Simulation summary

At the MACE-MPA-0 (machine-learned potential) level, Zr4CoHg (space group I422) shows a unit-cell volume of 246.5 Å³ and a number of atoms in the cell of 12. At the r2SCAN level, skutterudite iridium triarsenide shows a unit-cell volume of 617.6 Å³ and a number of atoms in the cell of 32. According to PET-MAD-S 1.6 (machine-learned potential), Zr4ZnCdC2 (space group P-6m2) has a unit-cell volume (8 atoms) of 141.1 Å³. At the SevenNet-0 (machine-learned potential) level, Ca2ScCuO6 (space group Fm-3m) shows a unit-cell volume (40 atoms) of 476.4 Å³. According to rSCAN, IrPdGe2 (space group Pmc2_1) has a unit-cell volume of 127.0 Å³ and a number of formula units Z of 2. According to PET-OMat-S (machine-learned potential), Ir3Rh (space group Pm-3m) has a unit-cell volume of 57.52 Å³ and a number of formula units Z of 1. At the r2SCAN level, Na2In2IrO6 (space group C2/m) shows a unit-cell volume (22 atoms) of 288.9 Å³. According to PBE+D4, KHgBr3 (space group R-3c) has a unit-cell volume (hexagonal axes, 30 atoms) of 981.5 Å³. At the r2SCAN level, SnTa2MoSe3S3 (space group P6_3) shows a unit-cell volume of 445.4 Å³ and a number of formula units Z of 2. At the OFR2 level, Hf9N4S8 (space group P-3m1) shows a unit-cell volume (21 atoms) of 345.4 Å³. At the r2SCAN level, TiO(SO4) (space group C2/c) shows a unit-cell volume (56 atoms) of 673.1 Å³. At the r2SCAN+rVV10 level, Ag3PtBr8 (space group C222) shows a unit-cell volume (Z = 2) of 647.0 Å³. According to r2SCAN, CsScO2 (space group I-42d) has a unit-cell volume (16 atoms) of 331.5 Å³. At the r2SCAN level, L12 NbRh3 shows a unit-cell volume of 57.80 Å³, a number of atoms in the cell of 4 and a volume per atom of 14.45 Å³. According to r2SCAN, Be3AlN3 (space group P6_3/mmc) has a unit-cell volume of 100.9 Å³ and a number of atoms in the cell of 14. At the r2SCAN level, YScAl2N4 (space group C2/m) shows a unit-cell volume of 171.3 Å³, a number of atoms in the cell of 16 and a volume per atom of 10.71 Å³. At the r2SCAN level, CdInIO6 (space group P-31c) shows a unit-cell volume (Z = 2) of 234.0 Å³. At the PBE level, Li2Ir3B2 (space group Pbam) shows a unit-cell volume of 159.7 Å³ and a number of atoms in the cell of 14. According to r2SCAN+U, SrGdCoO4 (space group I4mm) has a unit-cell volume of 169.7 Å³ and a number of formula units Z of 2. According to r2SCAN, NaLa(SO4)2·H2O (space group P3_121) has a unit-cell volume of 561.6 Å³ and a number of formula units Z of 3. According to PBEsol, La2Ni3Ga (space group P-6m2) has a unit-cell volume of 117.2 Å³ and a number of formula units Z of 1. At the r2SCAN level, PtVO4 (space group I4_1md) shows a unit-cell volume (24 atoms) of 248.2 Å³. At the r2SCAN level, Pd2CoCuIn8 (space group I4/mmm) shows a unit-cell volume (24 atoms) of 501.9 Å³. At the r2SCAN level, SrCaNi4 (space group F-43m) shows a unit-cell volume of 379.2 Å³ and a number of formula units Z of 4. At the MACE-MPA-0 (machine-learned potential) level, Ru3CuAl4 (space group P2/m) shows a unit-cell volume of 110.0 Å³ and a number of formula units Z of 1. According to r2SCAN, MgPt3B (space group P-62m) has a unit-cell volume (Z = 3) of 213.0 Å³. At the PBEsol level, LiBSe2 (space group I-42d) shows a unit-cell volume (16 atoms) of 279.5 Å³. At the PW91 level, In4AlAs5 (space group I-4) shows a unit-cell volume (20 atoms) of 571.5 Å³. According to r2SCAN+D3(BJ), TlGaSeTe (space group P-6m2) has a unit-cell volume (8 atoms) of 246.3 Å³. According to PET-OMat-S (machine-learned potential), Sc2CoAg (space group P4/mmm) (remark: doubtful: it relaxed to a cell whose proportions differ from the given one's by over 8%) has a unit-cell volume of 71.47 Å³, a number of formula units Z of 1 and a volume per atom of 17.87 Å³. According to r2SCAN+rVV10, LiPbBr3 (space group P2_1/m) has a unit-cell volume of 307.0 Å³, a number of formula units Z of 2 and a volume per atom of 30.70 Å³. At the r2SCAN+rVV10 level, HgRuBr2F4 (space group C2/m) shows a unit-cell volume of 282.4 Å³, a number of formula units Z of 2 and a volume per atom of 17.65 Å³.